{"formula": "Mn2FeGa", "sg": "P4/mmm", "xc": "HISS", "remark": "doubtful: it relaxed to a cell whose proportions differ from the given one's by over 8%", "lowest optical-branch frequency at the BZ center (negative for an imaginary mode) [cm⁻¹]": 153.7}
{"formula": "NbAlO₄", "sg": "P2/c", "xc": "r²SCAN shifted to the HSE06 gap", "n∞": 2.13, "electronic part of the relative permittivity (εel)": 4.55, "refractive index at 589 nm": 2.19, "long-wavelength refractive-index anisotropy": 0.139, "589 nm birefringence": 0.152, "Abbe number Vd": 30}
{"formula": "GeAsS", "sg": "Pnna", "case": "point defect V_Ge, crystallographic site 4c, frac. coords. [0.25, 0, 0.24]", "xc": "r²SCAN+rVV10 with HSE06 band edges", "remark": "further charges may be stable", "(0/2+) charge transition level above the VBM [eV]": 0.49, "(0/2+) charge transition level below the CBM [eV]": 2.09, "(−/0) charge transition level above the VBM [eV]": 0.78, "(−/0) charge transition level below the CBM [eV]": 1.81, "(2−/−) charge transition level above the VBM [eV]": 1.83, "(2−/−) charge transition level below the CBM [eV]": 0.76}
{"formula": "Al₁₆Pd₇Ti₆", "sg": "Fm-3m", "xc": "r²SCAN+rVV10", "bulk modulus [GPa]": 140}
{"formula": "amorphous Hf79La21 oxynitride with 7% N", "xc": "r²SCAN+rVV10", "remark": "a learned potential made the glass", "specific heat capacity in the harmonic approximation at 500 K [J g⁻¹ K⁻¹]": 0.320, "specific heat capacity in the harmonic approximation at 600 K [J g⁻¹ K⁻¹]": 0.330}
{"formula": "Pt₃Rh₃Zr₂", "sg": "Pmmm", "xc": "r2SCAN", "ε2 at 3 eV excluding the intraband (Drude) term": 30, "ε2 at 5 eV excluding the intraband (Drude) term": 9.4}
{"formula": "BaO", "sg": "P6₃/mmc", "case": "valence-band holes", "xc": "HSE06 with spin–orbit coupling", "Seebeck coefficient α for a doping density of 1e+18/cm³ at 900 K [uV/K]": 808, "Seebeck coefficient α for a doping density of 1e+19/cm³ at 900 K [uV/K]": 609, "Seebeck coefficient α for a doping density of 1e+20/cm³ at 900 K [uV/K]": 412, "Seebeck coefficient α for a doping density of 1e+21/cm³ at 900 K [uV/K]": 221}
{"formula": "NdS₂", "sg": "P2₁/c", "xc": "r²SCAN+rVV10", "remark": "4f moments left out", "net magnetic moment μ [Bohr magnetons per atom]": 0.00}
{"formula": "SnPO₄F", "sg": "Pnma", "case": "electrons in the conduction band", "xc": "r²SCAN with spin–orbit coupling", "Seebeck coefficient α for a doping density of 1e+18/cm³ at 300 K [uV/K]": -401, "Seebeck coefficient α for a doping density of 1e+19/cm³ at 300 K [uV/K]": -211, "Seebeck coefficient α for a doping density of 1e+20/cm³ at 300 K [uV/K]": -68}
{"formula": "Hf₃NiS₆", "sg": "R-3", "xc": "r2SCAN", "electronic DOS at the Fermi energy [per eV per atom]": 0.29}
{"formula": "MoPt2-type VPt2", "sg": "Immm", "case": "+2% biaxial strain in the (001) plane, other dimensions held", "xc": "mBEEF", "electronic density of states near the Fermi level (within about 0.2 eV) [states/eV per atom]": 0.683, "mean magnitude of the group velocity on the Fermi surface [10⁵ m/s]": 4.693, "E_strain [meV/atom]": 22.34, "average of the two in-plane principal stresses (tension taken as positive) [GPa]": 11.80}
{"formula": "Al₄CoZnO₈", "sg": "F-43m", "xc": "r²SCAN+U", "formation enthalpy [eV atom⁻¹]": -2.91}
{"formula": "PtSe(102) surface", "sg": "P4₂/mmc", "case": "terminated by half a layer of Pt over PtSe₂, from the bulk band edges", "xc": "HSE06", "conduction band minimum below the vacuum level [eV]": 5.00}
{"formula": "PuAgTlTe₃", "sg": "Cmcm", "xc": "r²SCAN+rVV10", "net magnetic moment μ [Bohr magnetons per atom]": 0.00}
{"formula": "SnCu₂BaSe₃S", "sg": "P1", "xc": "r²SCAN with spin–orbit coupling", "spin splitting ΔEVB [meV]": 4, "α (VB spin splitting) [eV Å]": 0.16, "conduction band spin-splitting energy [meV]": 0.00, "CB spin-splitting coefficient α [eV Å]": 0.21}
{"formula": "ordered Al₀.₇₅Ga₀.₂₅Sb", "sg": "P-43m", "xc": "r2SCAN", "highest Gamma-point phonon wavenumber of the calculated cell [cm⁻¹]": 333.1, "E_mix (ref. GaSb and AlSb, both F-43m) [meV/atom]": 3.029}
{"formula": "Ba3NF3", "sg": "P21/m", "case": "(001) surface, ending in Ba over F", "xc": "r2SCAN", "Ba surface-atom displacement along the outward normal, referenced to the slab center [Å]": -0.19}
{"formula": "HfLa₃P₅", "sg": "P6₃/mcm", "xc": "r2SCAN", "ρ × λ (worst axis) [×10⁻¹⁶ Ω m²]": 57.9}
{"formula": "MoCa₃N₄", "sg": "Pmn2₁", "xc": "r2SCAN", "largest phonon frequency in the Brillouin zone [cm⁻¹]": 871, "highest LO phonon frequency at Γ [cm⁻¹]": 861, "first moment of the normalized phonon density of states [cm⁻¹]": 362, "Debye temperature from the mean phonon frequency [K]": 694, "largest phonon band gap [cm⁻¹]": 79, "ZPE [meV/atom]": 67.3}
{"formula": "In₃MnTl₃Br₈", "sg": "R-3m", "xc": "r²SCAN+U+rVV10 shifted to the HSE06 gap", "refractive index for 589 nm light polarised normal to the c axis": 2.34, "nc(589 nm)": 2.33}
{"formula": "Ru9Pt", "sg": "P-6m2", "case": "at 5 GPa", "xc": "r2SCAN", "electronic density of states near the Fermi level (within about 0.2 eV) [states/eV per atom]": 0.832}
{"formula": "ordered CuAlSe₁.₅S₀.₅", "sg": "C2", "case": "point defect V_Cu, growth conditions most conducive to defect formation", "xc": "r²SCAN with HSE06 band edges", "ΔEf(q = 0) with the Fermi energy at the VBM [eV]": 0.64, "ΔEf(q = -1) with the Fermi energy at the VBM [eV]": 0.76}
{"formula": "C7H12N6", "sg": "P-1", "xc": "r²SCAN+rVV10 shifted to the HSE06 gap", "absorption threshold for vertical transitions at α = 1 μm⁻¹ [eV]": 3.58, "theoretical offset of the absorption onset above the band gap [eV]": 0.07, "absorption threshold for vertical transitions at α = 10 μm⁻¹ [eV]": 3.76, "α_dir(589 nm) [per μm]": 0.00, "ideal PCE at 0.5 μm absorber thickness (direct transitions only) [%]": 0.9}
{"formula": "HfIn₂MgO₆", "sg": "R3", "xc": "r2SCAN", "piezoelectric stress coefficient e33 maximized over crystal orientation [C/m2]": 0.79, "maximum longitudinal piezoelectric strain coefficient [pC/N]": 3.9, "maximum shear piezoelectric charge constant [pC/N]": 5.6, "absolute value of the hydrostatic piezoelectric charge coefficient [pC/N]": 2.7, "maximum longitudinal piezoelectric voltage coefficient g33* [mV m/N]": 28.3, "largest electromechanical coupling k_t² [%]": 2.0}